1. Tl3CeU2Te6 [C2/m]: r2SCAN+rVV10 E<sub>hull</sub> 1 meV per atom, E<sub>coh</sub> 4.18 eV atom⁻¹, crystal density 7.64 g/cc, heat of formation with spin-orbit effects included -0.917 eV atom⁻¹
2. CsPm(SeO4)2 [P-3]: DFT-r2SCAN (remark: 4f levels left out) E<sub>hull</sub> 0.0 meV per atom, crystal density 3.91 g/cc
3. YInO3 [P63/mmc]: DFT-r2SCAN E<sub>hull</sub> 26 meV per atom, E<sub>coh</sub> 5.84 eV atom⁻¹, crystal density 5.91 g/cc
4. tetragonal CuCd<sub>2</sub>InS<sub>4</sub> [I-42m, no. 121]: DFT-r2SCAN E<sub>hull</sub> 11 meV per atom, E<sub>coh</sub> 3.25 eV atom⁻¹, crystal density 4.75 g/cc
5. Ca3Ga2Ge4O14 [C2]: DFT-r2SCAN E<sub>hull</sub> 31 meV per atom, E<sub>coh</sub> 5.28 eV atom⁻¹, crystal density 4.57 g/cc
6. trigonal CsKPoO<sub>3</sub> [P-3m1, no. 164]: DFT-r2SCAN E<sub>hull</sub> 23 meV per atom, E<sub>coh</sub> 3.47 eV atom⁻¹, crystal density 5.10 g/cc, heat of formation with spin-orbit effects included -1.353 eV atom⁻¹
7. triclinic V<sub>3</sub>TeBr<sub>4</sub>Cl<sub>3</sub> [P1, no. 1]: r2SCAN+U+rVV10 E<sub>hull</sub> 139 meV per atom, crystal density 4.12 g/cc, heat of formation with spin-orbit effects included -1.069 eV atom⁻¹
8. KMnSb [P4/nmm]: r2SCAN+rVV10 E<sub>hull</sub> 0.0 meV per atom, E<sub>coh</sub> 2.94 eV atom⁻¹, crystal density 4.13 g/cc, heat of formation with spin-orbit effects included -0.543 eV atom⁻¹
9. rhombohedral Y<sub>7</sub>PdBr<sub>12</sub> [R-3, no. 148]: r2SCAN+rVV10 E<sub>hull</sub> 23 meV per atom, E<sub>coh</sub> 4.45 eV atom⁻¹, crystal density 4.61 g/cc
10. monoclinic C<sub>11</sub>H<sub>12</sub>N<sub>4</sub> [C2/c, no. 15]: r2SCAN+rVV10 E<sub>hull</sub> 228 meV per atom, E<sub>coh</sub> 4.88 eV atom⁻¹, crystal density 1.36 g/cc
11. monoclinic K<sub>3</sub>AlTe<sub>3</sub> [P2<sub>1</sub>/c, no. 14]: r2SCAN+rVV10 E<sub>hull</sub> 0.0 meV per atom, E<sub>coh</sub> 3.12 eV atom⁻¹, crystal density 3.39 g/cc, heat of formation with spin-orbit effects included -1.106 eV atom⁻¹
12. Cs2PbS2 [P21/c]: r2SCAN+rVV10 E<sub>hull</sub> 4 meV per atom, E<sub>coh</sub> 3.25 eV atom⁻¹, crystal density 4.75 g/cc, heat of formation with spin-orbit effects included -1.058 eV atom⁻¹
13. monoclinic Cs<sub>2</sub>U<sub>2</sub>PuTe<sub>6</sub> [C2/m, no. 12]: r2SCAN+rVV10 E<sub>hull</sub> 8 meV per atom, E<sub>coh</sub> 4.20 eV atom⁻¹, crystal density 6.09 g/cc, heat of formation with spin-orbit effects included -1.246 eV atom⁻¹
14. FrKNaBi [P-3m1]: r2SCAN+rVV10 E<sub>hull</sub> 11 meV per atom, crystal density 4.67 g/cc, heat of formation with spin-orbit effects included -0.500 eV atom⁻¹, DOS(E<sub>F</sub>) (with SOC) 0.012 per eV per atom
15. Cd3(TeO3)2Br2 [C2/m]: r2SCAN+rVV10 E<sub>hull</sub> 44 meV per atom, E<sub>coh</sub> 3.43 eV atom⁻¹, crystal density 5.65 g/cc, heat of formation with spin-orbit effects included -1.180 eV atom⁻¹
16. trigonal MgScInCl<sub>6</sub> [P-31c, no. 163]: r2SCAN+rVV10 E<sub>hull</sub> 16 meV per atom, E<sub>coh</sub> 3.91 eV atom⁻¹, crystal density 2.66 g/cc
17. orthorhombic CaCuPu<sub>2</sub>O<sub>8</sub> [Cmmm, no. 65]: DFT-r2SCAN E<sub>hull</sub> 121 meV per atom, E<sub>coh</sub> 5.36 eV atom⁻¹, crystal density 7.59 g/cc, heat of formation with spin-orbit effects included -2.505 eV atom⁻¹
18. orthorhombic Zr<sub>6</sub>O<sub>11</sub> [Pmm2, no. 25]: DFT-r2SCAN E<sub>hull</sub> 82 meV per atom, E<sub>coh</sub> 7.41 eV atom⁻¹, crystal density 5.95 g/cc
19. Ba2PtUS6 [I4/m]: r2SCAN+rVV10 E<sub>hull</sub> 67 meV per atom, E<sub>coh</sub> 5.12 eV atom⁻¹, crystal density 6.04 g/cc, heat of formation with spin-orbit effects included -1.634 eV atom⁻¹
20. orthorhombic Ba<sub>2</sub>CdBiSb [Cmc2<sub>1</sub>, no. 36]: r2SCAN+rVV10 E<sub>hull</sub> 0.0 meV per atom, E<sub>coh</sub> 3.24 eV atom⁻¹, crystal density 6.18 g/cc, heat of formation with spin-orbit effects included -1.010 eV atom⁻¹
21. RbLaTeBr2 [Cmcm]: r2SCAN+rVV10 E<sub>hull</sub> 81 meV per atom, E<sub>coh</sub> 4.09 eV atom⁻¹, crystal density 4.31 g/cc, heat of formation with spin-orbit effects included -1.979 eV atom⁻¹
22. tetragonal Na<sub>5</sub>Co<sub>2</sub>S<sub>4</sub>Br [I4mm, no. 107]: DFT-r2SCAN E<sub>hull</sub> 0.0 meV per atom, E<sub>coh</sub> 3.46 eV atom⁻¹, crystal density 2.85 g/cc
23. trigonal RbKZrF<sub>6</sub> [P-31c, no. 163]: DFT-r2SCAN E<sub>hull</sub> 44 meV per atom, E<sub>coh</sub> 5.04 eV atom⁻¹, crystal density 2.96 g/cc
24. monoclinic Li<sub>2</sub>SeO<sub>4</sub>·H<sub>2</sub>O [P2<sub>1</sub>, no. 4]: DFT-r2SCAN E<sub>hull</sub> 6 meV per atom, E<sub>coh</sub> 3.86 eV atom⁻¹, crystal density 2.59 g/cc [experiment: density = 2.565 g/cm³]
25. tetragonal LiCdPS<sub>4</sub> [I-4, no. 82]: DFT-r2SCAN E<sub>hull</sub> 0.0 meV per atom, E<sub>coh</sub> 3.30 eV atom⁻¹, crystal density 2.80 g/cc
26. Cs<sub>4</sub>CuSb<sub>2</sub>Cl<sub>12</sub> layered double perovskite: r2SCAN+U+rVV10 E<sub>hull</sub> 0.0 meV per atom, crystal density 3.72 g/cc, heat of formation with spin-orbit effects included -1.594 eV atom⁻¹
27. CsRbGeOSe2 [P-1]: r2SCAN+rVV10 E<sub>hull</sub> 1 meV per atom, E<sub>coh</sub> 3.71 eV atom⁻¹, crystal density 4.06 g/cc
28. triclinic C<sub>16</sub>H<sub>23</sub>NO<sub>8</sub> [P1, no. 1]: r2SCAN+rVV10 E<sub>hull</sub> 260 meV per atom, E<sub>coh</sub> 4.60 eV atom⁻¹, crystal density 1.47 g/cc
29. orthorhombic ThS<sub>3</sub> [Cmcm, no. 63]: r2SCAN+rVV10 E<sub>hull</sub> 52 meV per atom, E<sub>coh</sub> 5.63 eV atom⁻¹, crystal density 5.15 g/cc, heat of formation with spin-orbit effects included -1.731 eV atom⁻¹
30. Rb2ThF6 [P-62m]: DFT-r2SCAN E<sub>hull</sub> 0.0 meV per atom, E<sub>coh</sub> 5.29 eV atom⁻¹, crystal density 5.50 g/cc, heat of formation with spin-orbit effects included -3.877 eV atom⁻¹
31. hexagonal LaPrH<sub>2</sub>Cl<sub>4</sub> [P-6m2, no. 187]: r2SCAN+rVV10 (remark: 4f levels left out) E<sub>hull</sub> 7 meV per atom, crystal density 3.95 g/cc
32. tetragonal Cs<sub>3</sub>CdH<sub>5</sub> [I4/mcm, no. 140]: DFT-r2SCAN E<sub>hull</sub> 0.0 meV per atom, E<sub>coh</sub> 1.91 eV atom⁻¹, crystal density 3.85 g/cc